First-principles data

Within r²SCAN+rVV10, Ba2La3Te6 (space group C2/m) is found to have a 5p-projected electron count per Ba site in the occupied bands of 6.0, an occupied Ba 5p band centre relative to E_F of -14.60 eV, a 5d-projected electron count per La site in the occupied bands of 1.9, a 4f-projected electron count per La site in the occupied bands of 0.2, an occupied La 4f band centre relative to E_F of -2.75 eV and a 5s-projected electron count per Te site in the occupied bands of 1.7.
Y7RuI12 (space group R-3) was studied in r²SCAN+rVV10, where its 4d-projected electron count per Y site in the occupied bands equals 2.0, its 4d-projected electron count per Ru site in the occupied bands equals 7.3, its occupied Ru 4d band centre relative to E_F equals -2.35 eV, its 5p-projected electron count per I site in the occupied bands equals 5.3 and its occupied I 5p band centre relative to E_F equals -4.59 eV.
Within r2SCAN meta-GGA, VCoSb (space group F-43m) is found to have a 3d-projected electron count per V site in the occupied bands of 3.9, an occupied V 3d band centre relative to E_F of -2.11 eV, a 3d-projected electron count per Co site in the occupied bands of 8.0, an occupied Co 3d band centre relative to E_F of -2.53 eV, a 5s-projected electron count per Sb site in the occupied bands of 1.6 and an occupied Sb 5s band centre relative to E_F of -10.83 eV.
monoclinic CsCaBiO3 (space group P21/m, monoclinic) was studied in r²SCAN+rVV10, where its 2p-projected electron count per O site in the occupied bands equals 5.2 and its band center ε_2p − E_VBM of occupied O states equals -1.99 eV.
Within r²SCAN+rVV10, trigonal Ca2TeAt2 (space group P-3m1, trigonal) is found to have a 5s-projected electron count per Te site in the occupied bands of 1.8, a band center ε_5s − E_VBM of occupied Te states of -9.85 eV, a 5p-projected electron count per Te site in the occupied bands of 5.4, a band center ε_5p − E_VBM of occupied Te states of -1.39 eV, a 6p-projected electron count per At site in the occupied bands of 5.6 and a band center ε_6p − E_VBM of occupied At states of -1.50 eV.
Sr2PdAu4Ge3 (space group P-4m2) was studied in r2SCAN meta-GGA, where its 4p-projected electron count per Ge site in the occupied bands equals 3.3 and its occupied Ge 4p band centre relative to E_F equals -3.20 eV.
Within r²SCAN+rVV10, rhombohedral ScHCl (space group R-3m, rhombohedral) is found to have a 3d-projected electron count per Sc site in the occupied bands of 1.8, an occupied Sc 3d band centre relative to E_F of -3.88 eV, a 1s-projected electron count per H site in the occupied bands of 1.2, an occupied H 1s band centre relative to E_F of -6.52 eV, a 3p-projected electron count per Cl site in the occupied bands of 5.4 and an occupied Cl 3p band centre relative to E_F of -6.13 eV.
Within r²SCAN+rVV10, Ca5Sb2 (space group C2/c) is found to have a 5s-projected electron count per Sb site in the occupied bands of 1.8, an occupied Sb 5s band centre relative to E_F of -9.66 eV, a 5p-projected electron count per Sb site in the occupied bands of 4.9 and an occupied Sb 5p band centre relative to E_F of -2.84 eV.
cubic ZrFe4Rh (space group F-43m, cubic) was studied in r2SCAN meta-GGA, where its 4d-projected electron count per Zr site in the occupied bands equals 3.2, its occupied Zr 4d band centre relative to E_F equals -2.56 eV, its 3d-projected electron count per Fe site in the occupied bands equals 6.7, its occupied Fe 3d band centre relative to E_F equals -2.64 eV, its 4d-projected electron count per Rh site in the occupied bands equals 8.3 and its occupied Rh 4d band centre relative to E_F equals -2.71 eV.
BaPd3O4 (space group Pm-3n) was studied in r2SCAN meta-GGA, where its 5p-projected electron count per Ba site in the occupied bands equals 5.8, its occupied Ba 5p band centre relative to E_F equals -10.34 eV, its 4d-projected electron count per Pd site in the occupied bands equals 8.7, its occupied Pd 4d band centre relative to E_F equals -2.63 eV, its 2p-projected electron count per O site in the occupied bands equals 5.0 and its occupied O 2p band centre relative to E_F equals -3.86 eV.
Within r2SCAN meta-GGA, LaMg2VN4 (space group Pmn21) is found to have a 5d-projected electron count per La site in the occupied bands of 1.5, a band center ε_5d − E_VBM of occupied La states of -2.29 eV, a 4f-projected electron count per La site in the occupied bands of 0.2, a band center ε_4f − E_VBM of occupied La states of -1.47 eV, a 3d-projected electron count per V site in the occupied bands of 3.1 and a band center ε_3d − E_VBM of occupied V states of -2.64 eV.
tetragonal BaSr2SiO (space group P4/mmm, tetragonal) was studied in r²SCAN+rVV10, where its 5p-projected electron count per Ba site in the occupied bands equals 5.9, its occupied Ba 5p band centre relative to E_F equals -13.82 eV, its 3p-projected electron count per Si site in the occupied bands equals 4.3, its occupied Si 3p band centre relative to E_F equals -1.28 eV, its 2p-projected electron count per O site in the occupied bands equals 5.4 and its occupied O 2p band centre relative to E_F equals -4.52 eV.
Within r2SCAN meta-GGA, orthorhombic Y4IrGa3 (space group Pmm2, orthorhombic) is found to have a 4p-projected electron count per Ga site in the occupied bands of 2.4 and an occupied Ga 4p band centre relative to E_F of -2.01 eV.
Ba6TeSe4 (space group Cmcm) was studied in r²SCAN+rVV10, where its 4p-projected electron count per Se site in the occupied bands equals 5.4 and its occupied Se 4p band centre relative to E_F equals -3.67 eV.
Within r²SCAN+rVV10, hexagonal Rb5AgBi2 (space group P63/mmc, hexagonal) is found to have a 6p-projected electron count per Bi site in the occupied bands of 4.6 and a band center ε_6p − E_VBM of occupied Bi states of -0.70 eV.
GdCr3(BO3)4 (space group R32) was studied in r²SCAN+U, where its 5d-projected electron count per Gd site in the occupied bands equals 1.1, its band center ε_5d − E_VBM of occupied Gd states equals -4.05 eV, its 4f-projected electron count per Gd site in the occupied bands equals 7.1, its band center ε_4f − E_VBM of occupied Gd states equals -3.69 eV, its 3d-projected electron count per Cr site in the occupied bands equals 4.0 and its band center ε_3d − E_VBM of occupied Cr states equals -2.25 eV.
Within r2SCAN meta-GGA, monoclinic HfPt8Cu2 (space group C2/m, monoclinic) is found to have a 5d-projected electron count per Hf site in the occupied bands of 2.9, an occupied Hf 5d band centre relative to E_F of -3.94 eV, a 5d-projected electron count per Pt site in the occupied bands of 9.0, an occupied Pt 5d band centre relative to E_F of -3.42 eV, a 3d-projected electron count per Cu site in the occupied bands of 9.7 and an occupied Cu 3d band centre relative to E_F of -2.40 eV.
tetragonal Ti12CuGa3 (space group P4/mmm, tetragonal) was studied in r2SCAN meta-GGA, where its 3d-projected electron count per Ti site in the occupied bands equals 3.0, its occupied Ti 3d band centre relative to E_F equals -1.27 eV, its 3d-projected electron count per Cu site in the occupied bands equals 9.6, its occupied Cu 3d band centre relative to E_F equals -3.22 eV, its 4s-projected electron count per Ga site in the occupied bands equals 1.2 and its occupied Ga 4s band centre relative to E_F equals -7.04 eV.
Ac4RhIr2 (space group C2/m) was studied in r2SCAN meta-GGA, where its 6d-projected electron count per Ac site in the occupied bands equals 2.1, its occupied Ac 6d band centre relative to E_F equals -2.37 eV, its 5f-projected electron count per Ac site in the occupied bands equals 0.3, its occupied Ac 5f band centre relative to E_F equals -2.22 eV, its 4d-projected electron count per Rh site in the occupied bands equals 8.4 and its occupied Rh 4d band centre relative to E_F equals -2.18 eV.
Within r²SCAN+rVV10, monoclinic C2H4F2O6Pb2S2 (space group C2/c, monoclinic) is found to have a 2p-projected electron count per C site in the occupied bands of 3.1, a band center ε_2p − E_VBM of occupied C states of -4.65 eV, a 2p-projected electron count per O site in the occupied bands of 4.8, a band center ε_2p − E_VBM of occupied O states of -2.91 eV, a 3p-projected electron count per S site in the occupied bands of 1.3 and a band center ε_3p − E_VBM of occupied S states of -6.09 eV.
Within r2SCAN meta-GGA, LaCuTeS (space group P21/c) is found to have a 5d-projected electron count per La site in the occupied bands of 1.9, a 4f-projected electron count per La site in the occupied bands of 0.2, a band center ε_4f − E_VBM of occupied La states of -2.08 eV, a 3d-projected electron count per Cu site in the occupied bands of 9.8, a band center ε_3d − E_VBM of occupied Cu states of -2.41 eV and a 5s-projected electron count per Te site in the occupied bands of 1.7.
Ca4HoO(BO3)3 (space group Cm) was studied in r2SCAN meta-GGA, where its 5d-projected electron count per Ho site in the occupied bands equals 1.2, its band center ε_5d − E_VBM of occupied Ho states equals -2.33 eV, its 2p-projected electron count per B site in the occupied bands equals 1.1, its band center ε_2p − E_VBM of occupied B states equals -4.13 eV, its 2p-projected electron count per O site in the occupied bands equals 5.1 and its band center ε_2p − E_VBM of occupied O states equals -2.28 eV.
cubic MgNbFeIr (space group F-43m, cubic) was studied in r2SCAN meta-GGA, where its 4d-projected electron count per Nb site in the occupied bands equals 4.5, its occupied Nb 4d band centre relative to E_F equals -2.80 eV, its 3d-projected electron count per Fe site in the occupied bands equals 6.8, its occupied Fe 3d band centre relative to E_F equals -2.21 eV, its 5d-projected electron count per Ir site in the occupied bands equals 8.1 and its occupied Ir 5d band centre relative to E_F equals -3.34 eV.
orthorhombic LaScNi10 (space group Pmmm, orthorhombic) was studied in r2SCAN meta-GGA, where its 5d-projected electron count per La site in the occupied bands equals 2.6, its occupied La 5d band centre relative to E_F equals -2.91 eV, its 4f-projected electron count per La site in the occupied bands equals 0.3, its occupied La 4f band centre relative to E_F equals -1.86 eV, its 3d-projected electron count per Sc site in the occupied bands equals 1.8 and its occupied Sc 3d band centre relative to E_F equals -2.51 eV.